Simulation summary

At the r²SCAN level, cubic ZrGeF6 in No. 225 shows a Vzz(Zr) of 0.00 ×10²¹ V/m², a Vzz(Ge) of 0.00 ×10²¹ V/m², a Vzz(F) of 6.45 ×10²¹ V/m² and a (Vxx − Vyy)/Vzz at the F site of 0.00.
At the HSE06 level, rhombohedral Al4HgAs4S in No. 160 (on the lattice of HgGa4As4S) shows a calculated minimum direct energy gap of 1.994 eV.
According to r²SCAN, WCo7 in P-6m2 has a plasma frequency of 3.78 eV, a Fermi-surface rms average of vF of 2.47 ×10⁵ m/s, a ρ0λ product of 9.62 ×10⁻¹⁶ Ω m², a minimum plasma frequency of 3.17 eV, a largest principal plasma frequency of 4.76 eV and a ρλ along the most favorable axis of 5.54 ×10⁻¹⁶ Ω m².
At the r2SCAN+rVV10 level, a film of hexagonal NbB2(10-11) on SiC(110) (F-43m) shows a shortest distance across the interface of 2.12 Å and an interfacial dipole energy of -1.07 eV.